First-principles data

crystal	space group	system	theory	remark	electron effective mass [electron masses]
CdF4Pb	No. 123	-	HSE06 hybrid DFT	-	0.49
C9H14N4O	P-1	-	r2SCAN+rVV10	-	8.90
LaO8V2Y	No. 119	-	r2SCAN-L	-	1.27
AgCdCsSe2	No. 119	-	HSE06 hybrid DFT	-	0.20
NaO4OsRb	No. 82	-	r2SCAN meta-GGA	-	4.00
Hf2S10SnTi2	No. 12	atomically thin sheet, number of layers: 2	r2SCAN+D3(BJ)	-	0.55
NNbO2Pb	No. 108	-	SCAN	doubtful	0.68
AgCl6MnY	No. 163	-	r2SCAN+U+rVV10	-	1.60
C5H5N3O	P-1	-	r2SCAN+rVV10	-	2.11
yttrium disilicate	No. 11	biaxially strained by -1% in the (001) plane	r2SCAN meta-GGA	-	0.49
FrCaI3	P63/mmc	-	r2SCAN+rVV10	-	0.75
ZrO2	P42/nmc	-	MS1	-	0.84